YNbRh2Bi2 (#31)
functional: r²SCAN
heat capacity at 50 K and constant volume: 51.6 J/(mol K)
heat capacity at 100 K and constant volume: 105.6 J/(mol K)
heat capacity at 200 K and constant volume: 136.2 J/(mol K)
heat capacity at 298 K and constant volume: 143.4 J/(mol K)
heat capacity at 600 K and constant volume: 148.2 J/(mol K)
heat capacity at 1000 K and constant volume: 148.8 J/(mol K)

Mn5O8 (#12)
functional: r2SCAN+U
heat capacity at 50 K and constant volume: 20 J/(mol K)
heat capacity at 100 K and constant volume: 74 J/(mol K)
heat capacity at 200 K and constant volume: 176 J/(mol K)
heat capacity at 298 K and constant volume: 235 J/(mol K)
heat capacity at 600 K and constant volume: 296 J/(mol K)
heat capacity at 1000 K and constant volume: 313 J/(mol K)

GeSb2Te4 (GST124) (#160)
functional: r2SCAN+rVV10
heat capacity at 50 K and constant volume: 100.8 J/(mol K)
heat capacity at 100 K and constant volume: 148.4 J/(mol K)
heat capacity at 200 K and constant volume: 167.3 J/(mol K)
heat capacity at 298 K and constant volume: 171.5 J/(mol K)
heat capacity at 600 K and constant volume: 173.6 J/(mol K)
heat capacity at 1000 K and constant volume: 174.3 J/(mol K)

Pb2(BO3)F (#176)
functional: r²SCAN
heat capacity at 50 K and constant volume: 47.6 J/(mol K)
heat capacity at 100 K and constant volume: 82.6 J/(mol K)
heat capacity at 200 K and constant volume: 114.8 J/(mol K)
heat capacity at 298 K and constant volume: 132.3 J/(mol K)
heat capacity at 600 K and constant volume: 157.5 J/(mol K)
heat capacity at 1000 K and constant volume: 167.3 J/(mol K)

chalcopyrite In0.5Al0.5As
functional: r2SCAN+rVV10
heat capacity at 50 K and constant volume: 14.2 J/(mol K)
heat capacity at 100 K and constant volume: 28.4 J/(mol K)
heat capacity at 200 K and constant volume: 41.4 J/(mol K)
heat capacity at 298 K and constant volume: 45.6 J/(mol K)
heat capacity at 600 K and constant volume: 48.8 J/(mol K)
heat capacity at 1000 K and constant volume: 49.4 J/(mol K)

CuGa3As2Te2 (#115)
functional: r2SCAN+rVV10
heat capacity at 50 K and constant volume: 65.6 J/(mol K)
heat capacity at 100 K and constant volume: 130.4 J/(mol K)
heat capacity at 200 K and constant volume: 176.8 J/(mol K)
heat capacity at 298 K and constant volume: 188.8 J/(mol K)
heat capacity at 600 K and constant volume: 196.8 J/(mol K)
heat capacity at 1000 K and constant volume: 198.4 J/(mol K)

RbBa4Sb3O (#140)
functional: r2SCAN+rVV10
heat capacity at 50 K and constant volume: 126.9 J/(mol K)
heat capacity at 100 K and constant volume: 182.7 J/(mol K)
heat capacity at 200 K and constant volume: 210.6 J/(mol K)
heat capacity at 298 K and constant volume: 217.8 J/(mol K)
heat capacity at 600 K and constant volume: 223.2 J/(mol K)
heat capacity at 1000 K and constant volume: 224.1 J/(mol K)

black dioptase (copper metasilicate) (CuSiO3)
functional: r²SCAN
heat capacity at 50 K and constant volume: 11.5 J/(mol K)
heat capacity at 100 K and constant volume: 32.0 J/(mol K)
heat capacity at 200 K and constant volume: 62.5 J/(mol K)
heat capacity at 298 K and constant volume: 82.0 J/(mol K)
heat capacity at 600 K and constant volume: 109.0 J/(mol K)
heat capacity at 1000 K and constant volume: 118.5 J/(mol K)